At the r2SCAN level, As3InIr4La2 in P-4m2 shows an energy above hull of 78 meV/atom, a cohesive energy of 5.52 eV/atom, a states at Fermi level of 0.49 per eV per atom, an unenhanced Sommerfeld coefficient of 11.6 mJ/(mol K²), a density of 11.92 g/cm³ and a formation energy with spin-orbit coupling of -0.768 eV/atom. According to PBEsol+DMFT, AgRh2Y3 in P4/mmm has an electronic heat capacity coefficient γ of 7.890 mJ/(mol K²). At the r2SCAN level, C2Ga2MnV3 in P3m1 shows an energy above hull of 33 meV/atom, a cohesive energy of 5.25 eV/atom, a states at Fermi level of 0.45 per eV per atom, an unenhanced Sommerfeld coefficient of 8.48 mJ/(mol K²) and a density of 6.57 g/cm³. At the r²SCAN, harmonic, at constant volume level, PbCl2-type calcium fluoride (CaF2) shows a harmonic heat capacity at 298 K by r2SCAN of 65.1 J/(mol K). In experiments on CaF2 (Fm-3m), the heat capacity is 16 cal/(mol K) (273 to 303 K, average over range). According to PBEsol+DMFT, Al2Ru3W in P4/mmm has an electronic heat capacity coefficient γ of 8.634 mJ/(mol K²). According to r²SCAN+U, delafossite platinum cobaltate (CoPtO2) has a vibrational entropy (50 K) of 4.0 J/(mol K), a vibrational entropy (100 K) of 16.0 J/(mol K), a vibrational entropy (200 K) of 41.6 J/(mol K), a vibrational entropy (298 K) of 65.6 J/(mol K), a vibrational entropy (600 K) of 122.0 J/(mol K) and a vibrational entropy (1000 K) of 169.6 J/(mol K). According to r2SCAN, YPd4 in I4/m has an energy above hull of 61 meV/atom, a cohesive energy of 4.75 eV/atom, a states at Fermi level of 0.44 per eV per atom, an unenhanced Sommerfeld coefficient of 5.20 mJ/(mol K²) and a density of 10.11 g/cm³. According to r2SCAN, NbRu3 in I4/mmm has an energy above hull of 107 meV/atom, a cohesive energy of 6.42 eV/atom, a states at Fermi level of 0.95 per eV per atom, an unenhanced Sommerfeld coefficient of 8.92 mJ/(mol K²) and a density of 11.3 g/cm³. According to PBEsol+DMFT, orthorhombic dimolybdenum carbide (Mo2C) ((100) biaxial strain, ε = +0.5%) has an electronic heat capacity coefficient γ of 3.996 mJ/(mol K²). Measurements on unstrained MoC0.5 (α-Mo2C, orthorhombic, Pbcn) find a Sommerfeld coefficient of 3.41 mJ/(mol K²) (carbon ordered, low-temperature heat capacity). At the r2SCAN level, In2O6W in P42/mnm shows an isochoric heat capacity (50 K) of 27.9 J/(mol K), an isochoric heat capacity (100 K) of 73.8 J/(mol K), an isochoric heat capacity (200 K) of 137.7 J/(mol K), an isochoric heat capacity (298 K) of 172.8 J/(mol K), an isochoric heat capacity (600 K) of 207.9 J/(mol K) and an isochoric heat capacity (1000 K) of 217.8 J/(mol K). At the a learned potential, harmonic, on a structure that the potential relaxed and DFT didn't level, In5Ir in I4/mcm shows a ratio of the lowest phonon gap's upper edge to its lower (1 if there is no gap) by a learned potential of 1.21, a zero-point energy by a learned potential of 19.5 meV per atom and a vibrational entropy at 298 K by a learned potential of 268.8 J/(mol K). According to r²SCAN+rVV10, Ce3FeSe8Tl3 in R-3m has an energy above hull of 104 meV/atom, a cohesive energy of 4.35 eV/atom, a states at Fermi level of 0.93 per eV per atom, an unenhanced Sommerfeld coefficient of 33.0 mJ/(mol K²), a density of 6.22 g/cm³ and a formation energy with spin-orbit coupling of -1.222 eV/atom. At the PBEsol+DMFT level, S4VW in Cm shows an electronic heat capacity coefficient γ of 7.464 mJ/(mol K²). According to r2SCAN, Al5Cu2Mg in Immm has an energy above hull of 85 meV/atom, a cohesive energy of 3.52 eV/atom, a states at Fermi level of 0.25 per eV per atom, an unenhanced Sommerfeld coefficient of 4.72 mJ/(mol K²) and a density of 3.86 g/cm³. According to r2SCAN, Ni7V5 in C2/m has an energy above hull of 36 meV/atom, a cohesive energy of 4.84 eV/atom, a states at Fermi level of 0.79 per eV per atom, an unenhanced Sommerfeld coefficient of 22.3 mJ/(mol K²) and a density of 8.07 g/cm³. According to r2SCAN, Au2SbSr in Cmcm has an energy above hull of 112 meV/atom, a cohesive energy of 3.45 eV/atom, a states at Fermi level of 0.45 per eV per atom, an unenhanced Sommerfeld coefficient of 4.20 mJ/(mol K²), a density of 10.34 g/cm³ and a formation energy with spin-orbit coupling of -0.651 eV/atom. According to r²SCAN+rVV10, ScTeY in P4/nmm has an energy above hull of 0.0 meV/atom, a cohesive energy of 4.74 eV/atom, a states at Fermi level of 0.45 per eV per atom, an unenhanced Sommerfeld coefficient of 3.21 mJ/(mol K²), a density of 5.80 g/cm³ and a formation energy with spin-orbit coupling of -1.050 eV/atom. At the r2SCAN level, Pd5Ti2 in C2/c shows an energy above hull of 92 meV/atom, a cohesive energy of 4.83 eV/atom, a states at Fermi level of 0.71 per eV per atom, an unenhanced Sommerfeld coefficient of 11.69 mJ/(mol K²) and a density of 9.85 g/cm³. According to r2SCAN, BiO6Pt2 in P-31m has an energy above hull of 42 meV/atom, a cohesive energy of 4.20 eV/atom, a states at Fermi level of 0.23 per eV per atom, an unenhanced Sommerfeld coefficient of 4.86 mJ/(mol K²), a density of 10.13 g/cm³ and a formation energy with spin-orbit coupling of -0.762 eV/atom. At the PBEsol+DMFT level, CoGa in R-3m shows an electronic heat capacity coefficient γ of 3.750 mJ/(mol K²). At the r2SCAN level, AuCa2Sn2 in C2/m shows an energy above hull of 6 meV/atom, a cohesive energy of 3.60 eV/atom, a states at Fermi level of 0.29 per eV per atom, an unenhanced Sommerfeld coefficient of 3.35 mJ/(mol K²), a density of 6.45 g/cm³ and a formation energy with spin-orbit coupling of -0.785 eV/atom. At the PBEsol+DMFT level, SSe3SnTi in Cm shows an electronic heat capacity coefficient γ of 3.984 mJ/(mol K²). At the r2SCAN level, CuZnSe2 in Pmn21 shows an energy above hull of 47 meV/atom, a cohesive energy of 3.09 eV/atom, a states at Fermi level of 0.63 per eV per atom, an unenhanced Sommerfeld coefficient of 5.92 mJ/(mol K²) and a density of 5.56 g/cm³. At the PBEsol level, PSSc2 in P4/mmm shows a mean linear thermal expansion coefficient at 300 K of 10.45 10⁻⁶/K, a mean Grüneisen parameter at 300 K of 1.608, a heat capacity at constant pressure at 300 K of 90.52 J/(mol K) and an entropy at 298.15 K of 94.88 J/(mol K). At the r2SCAN level, PdPt4Sb in P-1 shows an energy above hull of 93 meV/atom, a cohesive energy of 5.01 eV/atom, a states at Fermi level of 0.72 per eV per atom, an unenhanced Sommerfeld coefficient of 10.14 mJ/(mol K²), a density of 17.21 g/cm³ and a formation energy with spin-orbit coupling of -0.093 eV/atom. At the r2SCAN level, PdPt4Ta in C2/m shows an energy above hull of 15 meV/atom, a cohesive energy of 6.34 eV/atom, a states at Fermi level of 0.56 per eV per atom, an unenhanced Sommerfeld coefficient of 7.92 mJ/(mol K²), a density of 19.13 g/cm³ and a formation energy with spin-orbit coupling of -0.528 eV/atom. According to PBEsol+DMFT, NiAs-type niobium monosulfide (NbS) (starting model isostructural with NiAs) has an electronic heat capacity coefficient γ of 3.518 mJ/(mol K²). At the r²SCAN+rVV10 level, SrAg2Sb2 in P4/nmm shows an energy above hull of 33 meV/atom, a cohesive energy of 3.26 eV/atom, a states at Fermi level of 0.25 per eV per atom, an unenhanced Sommerfeld coefficient of 3.00 mJ/(mol K²), a density of 7.06 g/cm³ and a formation energy with spin-orbit coupling of -0.489 eV/atom. According to r²SCAN+rVV10, glassy Se0.39Si0.32Ge0.29 (remark: a learned potential made the glass) has a vibrational entropy at 300 K of 3.90 k_B per atom and a zero-point energy of 38.8 meV/atom. At the PBEsol+DMFT level, C3MoSi2 in P3m1 shows an electronic heat capacity coefficient γ of 3.498 mJ/(mol K²). At the r2SCAN level, B2Ba2CaPt7 in R-3m shows an energy above hull of 0.0 meV/atom, a cohesive energy of 5.70 eV/atom, a states at Fermi level of 0.17 per eV per atom, an unenhanced Sommerfeld coefficient of 4.7 mJ/(mol K²), a density of 13.19 g/cm³ and a formation energy with spin-orbit coupling of -0.804 eV/atom. At the r2SCAN level, K2PbO3 in Pnma shows an isochoric heat capacity (50 K) of 39.6 J/(mol K), an isochoric heat capacity (100 K) of 79.2 J/(mol K), an isochoric heat capacity (200 K) of 115.8 J/(mol K), an isochoric heat capacity (298 K) of 130.8 J/(mol K), an isochoric heat capacity (600 K) of 144.0 J/(mol K) and an isochoric heat capacity (1000 K) of 147.6 J/(mol K).